MgCo2IrC in P4/mmm | r2SCAN | formation energy relative to the convex hull: 107 meV per atom | E_coh per atom: 5.23 eV per atom | DOS(EF): 0.28 per eV per atom | unrenormalised electronic heat capacity coefficient: 3.30 mJ/(mol K²) | theoretical density: 9.70 g/cc | SOC-corrected formation energy: -0.043 eV per atom
Cs6OsP4 in P63mc | r2SCAN+rVV10 | formation energy relative to the convex hull: 26 meV per atom | E_coh per atom: 2.95 eV per atom | DOS(EF): 0.29 per eV per atom | unrenormalised electronic heat capacity coefficient: 7.5 mJ/(mol K²) | theoretical density: 4.38 g/cc | SOC-corrected formation energy: -0.451 eV per atom
CaFeO3 in R-3c, no. 167 | r2SCAN+U | formation energy relative to the convex hull: 9 meV per atom | DOS(EF): 0.11 per eV per atom | unrenormalised electronic heat capacity coefficient: 1.35 mJ/(mol K²) | theoretical density: 4.46 g/cc
Sc10RuAg3 in P63/mmc, no. 194 | r2SCAN | formation energy relative to the convex hull: 0.0 meV per atom | E_coh per atom: 4.21 eV per atom | DOS(EF): 0.93 per eV per atom | unrenormalised electronic heat capacity coefficient: 30.7 mJ/(mol K²) | theoretical density: 4.81 g/cc
BaPd5As3 in Cmcm, no. 63 | r2SCAN | formation energy relative to the convex hull: 0.0 meV per atom | E_coh per atom: 4.14 eV per atom | DOS(EF): 0.39 per eV per atom | unrenormalised electronic heat capacity coefficient: 8.19 mJ/(mol K²) | theoretical density: 8.69 g/cc
TmBe13 in Fm-3c, no. 226 | r2SCAN | formation energy relative to the convex hull: 0.0 meV per atom | DOS(EF): 0.17 per eV per atom | unrenormalised electronic heat capacity coefficient: 5.7 mJ/(mol K²) | theoretical density: 3.65 g/cc [measured: density = 3.589 g/cm³ (X-ray density)]
Cr2GaC in R-3m, no. 166 | r2SCAN | formation energy relative to the convex hull: 21 meV per atom | E_coh per atom: 4.44 eV per atom | DOS(EF): 0.42 per eV per atom | unrenormalised electronic heat capacity coefficient: 3.96 mJ/(mol K²) | theoretical density: 6.48 g/cc [measured: Cr2GaC (Cr2AlC type, P63/mmc): Sommerfeld coefficient = 20.248 mJ/(mol K²) (specific heat); Cr2GaC (P63/mmc): density = 6.81 g/cm³ (theoretical density from lattice parameters)]
Mg6ZnIn2 in P-62m, no. 189 | r2SCAN | formation energy relative to the convex hull: 7 meV per atom | E_coh per atom: 1.95 eV per atom | DOS(EF): 0.40 per eV per atom | unrenormalised electronic heat capacity coefficient: 8.46 mJ/(mol K²) | theoretical density: 3.80 g/cc
La2Au3Ge in Pmm2, no. 25 | r2SCAN | formation energy relative to the convex hull: 30 meV per atom | E_coh per atom: 4.57 eV per atom | DOS(EF): 0.53 per eV per atom | unrenormalised electronic heat capacity coefficient: 7.44 mJ/(mol K²) | theoretical density: 10.85 g/cc | SOC-corrected formation energy: -0.924 eV per atom
LuOs2Si2 in I4/mmm, no. 139 | r2SCAN | formation energy relative to the convex hull: 0.0 meV per atom | E_coh per atom: 6.72 eV per atom | DOS(EF): 0.53 per eV per atom | unrenormalised electronic heat capacity coefficient: 6.30 mJ/(mol K²) | theoretical density: 12.48 g/cc | SOC-corrected formation energy: -0.724 eV per atom
Rb2KPa3S8 in R3m, no. 160 | r2SCAN+rVV10 | formation energy relative to the convex hull: 103 meV per atom | E_coh per atom: 5.15 eV per atom | DOS(EF): 0.22 per eV per atom | unrenormalised electronic heat capacity coefficient: 7.3 mJ/(mol K²) | theoretical density: 4.22 g/cc | SOC-corrected formation energy: -1.744 eV per atom
Ba3Pd4Bi4 in Pmmm | r2SCAN+rVV10 | formation energy relative to the convex hull: 32 meV per atom | E_coh per atom: 3.90 eV per atom | DOS(EF): 0.29 per eV per atom | unrenormalised electronic heat capacity coefficient: 7.5 mJ/(mol K²) | theoretical density: 8.75 g/cc | SOC-corrected formation energy: -0.728 eV per atom
TiAsS4 in P2/m, no. 10 | r2SCAN+rVV10 | formation energy relative to the convex hull: 99 meV per atom | E_coh per atom: 4.12 eV per atom | DOS(EF): 0.35 per eV per atom | unrenormalised electronic heat capacity coefficient: 4.92 mJ/(mol K²) | theoretical density: 3.46 g/cc
TaIr2Ge2 in Pnnm, no. 58 | r2SCAN | formation energy relative to the convex hull: 73 meV per atom | E_coh per atom: 6.49 eV per atom | DOS(EF): 0.40 per eV per atom | unrenormalised electronic heat capacity coefficient: 4.75 mJ/(mol K²) | theoretical density: 15.06 g/cc | SOC-corrected formation energy: -0.490 eV per atom
NdNi12B6 in Cmc21, no. 36 | r2SCAN | formation energy relative to the convex hull: 0.0 meV per atom | DOS(EF): 0.45 per eV per atom | unrenormalised electronic heat capacity coefficient: 20.1 mJ/(mol K²) | theoretical density: 7.94 g/cc
RhIrCuSi in F-43m, no. 216 | r2SCAN | formation energy relative to the convex hull: 31 meV per atom | E_coh per atom: 5.76 eV per atom | DOS(EF): 0.30 per eV per atom | unrenormalised electronic heat capacity coefficient: 2.88 mJ/(mol K²) | theoretical density: 12.77 g/cc | SOC-corrected formation energy: -0.462 eV per atom
PaHSeCl in R3m, no. 160 | r2SCAN+rVV10 | formation energy relative to the convex hull: 26 meV per atom | E_coh per atom: 4.80 eV per atom | DOS(EF): 0.43 per eV per atom | unrenormalised electronic heat capacity coefficient: 4.00 mJ/(mol K²) | theoretical density: 6.70 g/cc | SOC-corrected formation energy: -1.495 eV per atom
CuRuO4 in P21/c, no. 14 | r2SCAN+U | formation energy relative to the convex hull: 46 meV per atom | DOS(EF): 0.23 per eV per atom | unrenormalised electronic heat capacity coefficient: 3.30 mJ/(mol K²) | theoretical density: 6.09 g/cc
YPtAuGa2 in P4/nmm, no. 129 | r2SCAN | formation energy relative to the convex hull: 11 meV per atom | E_coh per atom: 4.65 eV per atom | DOS(EF): 0.45 per eV per atom | unrenormalised electronic heat capacity coefficient: 5.35 mJ/(mol K²) | theoretical density: 10.83 g/cc | SOC-corrected formation energy: -0.875 eV per atom
SmIrIn2 in Cmcm, no. 63 | r2SCAN (remark: 4f levels left out) | formation energy relative to the convex hull: 0.0 meV per atom | DOS(EF): 0.58 per eV per atom | unrenormalised electronic heat capacity coefficient: 5.44 mJ/(mol K²) | theoretical density: 10.63 g/cc | SOC-corrected formation energy: -0.681 eV per atom
Ba3Rh4Sb4 in Immm | r2SCAN+rVV10 | formation energy relative to the convex hull: 80 meV per atom | E_coh per atom: 4.53 eV per atom | DOS(EF): 0.66 per eV per atom | unrenormalised electronic heat capacity coefficient: 17.1 mJ/(mol K²) | theoretical density: 7.65 g/cc | SOC-corrected formation energy: -0.783 eV per atom
ScNbRh6 in P-6m2, no. 187 | r2SCAN | formation energy relative to the convex hull: 30 meV per atom | E_coh per atom: 5.98 eV per atom | DOS(EF): 0.65 per eV per atom | unrenormalised electronic heat capacity coefficient: 12.32 mJ/(mol K²) | theoretical density: 10.7 g/cc
Y5Rh5Ga in Cmcm | r2SCAN | formation energy relative to the convex hull: 37 meV per atom | E_coh per atom: 5.46 eV per atom | DOS(EF): 0.50 per eV per atom | unrenormalised electronic heat capacity coefficient: 13.0 mJ/(mol K²) | theoretical density: 7.48 g/cc
Mg9InAl2 in P4/mmm | r2SCAN | formation energy relative to the convex hull: 17 meV per atom | E_coh per atom: 2.11 eV per atom | DOS(EF): 0.40 per eV per atom | unrenormalised electronic heat capacity coefficient: 11.3 mJ/(mol K²) | theoretical density: 2.53 g/cc
YbIn2 in P63/mmc | r2SCAN | formation energy relative to the convex hull: 0.0 meV per atom | E_coh per atom: 2.85 eV per atom | DOS(EF): 0.31 per eV per atom | unrenormalised electronic heat capacity coefficient: 2.19 mJ/(mol K²) | theoretical density: 8.52 g/cc | SOC-corrected formation energy: -0.575 eV per atom
La4Sb2N2S in C2/m | r2SCAN+rVV10 | formation energy relative to the convex hull: 26 meV per atom | E_coh per atom: 5.59 eV per atom | DOS(EF): 0.11 per eV per atom | unrenormalised electronic heat capacity coefficient: 2.25 mJ/(mol K²) | theoretical density: 5.84 g/cc | SOC-corrected formation energy: -1.682 eV per atom
Sr2RhGe in R3m | r2SCAN+rVV10 | formation energy relative to the convex hull: 54 meV per atom | E_coh per atom: 4.00 eV per atom | DOS(EF): 0.83 per eV per atom | unrenormalised electronic heat capacity coefficient: 7.80 mJ/(mol K²) | theoretical density: 4.49 g/cc
Zr2PtGe2 in C2/m, no. 12 | r2SCAN | formation energy relative to the convex hull: 78 meV per atom | E_coh per atom: 5.91 eV per atom | DOS(EF): 0.35 per eV per atom | unrenormalised electronic heat capacity coefficient: 4.15 mJ/(mol K²) | theoretical density: 9.57 g/cc | SOC-corrected formation energy: -0.941 eV per atom
Y4ZrP5 in I4/mmm | r2SCAN | formation energy relative to the convex hull: 26 meV per atom | E_coh per atom: 5.69 eV per atom | DOS(EF): 0.18 per eV per atom | unrenormalised electronic heat capacity coefficient: 4.3 mJ/(mol K²) | theoretical density: 4.57 g/cc
Ag5Au2Ge in Pbam, no. 55 | r2SCAN | formation energy relative to the convex hull: 78 meV per atom | E_coh per atom: 3.11 eV per atom | DOS(EF): 0.31 per eV per atom | unrenormalised electronic heat capacity coefficient: 5.84 mJ/(mol K²) | theoretical density: 12.02 g/cc | SOC-corrected formation energy: 0.025 eV per atom
Sc2Mg2Pd in I4/mmm, no. 139 | r2SCAN | formation energy relative to the convex hull: 23 meV per atom | E_coh per atom: 3.50 eV per atom | DOS(EF): 0.46 per eV per atom | unrenormalised electronic heat capacity coefficient: 5.45 mJ/(mol K²) | theoretical density: 3.85 g/cc
La6Ir4Ag in Cmcm, no. 63 | r2SCAN | formation energy relative to the convex hull: 45 meV per atom | E_coh per atom: 5.66 eV per atom | DOS(EF): 0.54 per eV per atom | unrenormalised electronic heat capacity coefficient: 14.0 mJ/(mol K²) | theoretical density: 9.08 g/cc | SOC-corrected formation energy: -0.618 eV per atom